Task: estimate the r²SCAN result for orthorhombic H2Na2O7P2 (No. 70) (remark: has imaginary modes).
Answer: most imaginary phonon frequency -684 cm-1 and highest phonon frequency 1500 cm-1

Q: What does r²SCAN give for cubic CaHfO6SrTi (No. 216) (remark: has imaginary modes)?
A: The most imaginary phonon frequency is -191 cm-1 and the highest phonon frequency is 884 cm-1.

Q: What does r²SCAN give for orthorhombic B4Mn (No. 71) (remark: has imaginary modes)?
A: The most imaginary phonon frequency is -176 cm-1 and the highest phonon frequency is 994 cm-1.

Q: What does r2SCAN+rVV10 give for monoclinic NbO6SnTa (No. 8) (remark: has imaginary modes)?
A: The most imaginary phonon frequency is -123 cm-1, the highest phonon frequency is 873 cm-1 and the highest longitudinal phonon frequency at gamma is 867 cm-1.

Task: estimate the r2SCAN+rVV10 result for trigonal As4SnTe7 (No. 164) (remark: has imaginary modes).
Answer: most imaginary phonon frequency -40 cm-1

Task: estimate the r2SCAN+U result for Ba4SrFe5O15 (P4/mmm) (remark: has imaginary modes).
Answer: most imaginary phonon frequency -50 cm-1

Q: What does r2SCAN+rVV10 give for α-HfMo2O8 (remark: has imaginary modes)?
A: The most imaginary phonon frequency is -18 cm-1 and the highest phonon frequency is 1032 cm-1.

Q: What does r²SCAN give for orthorhombic O7P2PdSr (No. 74) (remark: has imaginary modes)?
A: The most imaginary phonon frequency is -22 cm-1, the highest phonon frequency is 1263 cm-1 and the highest longitudinal phonon frequency at gamma is 1262 cm-1.